compound	symmetry	method	result
CaNbNO2	I4/mcm	DFT (PBEsol)	cell volume V (20 atoms) 240.3 Å³
FeTeCl7	R3m	DFT (PBE)	cell volume V (hexagonal axes, Z = 3) 1037 Å³
Cs6Tl2YTe4F23	P2/m, No. 10	r²SCAN+rVV10	cell volume V (36 atoms) 802.4 Å³
PdCuAsO	P4/nmm	OFR2	cell volume V (8 atoms) 130.2 Å³; volume per atom 16.28 Å³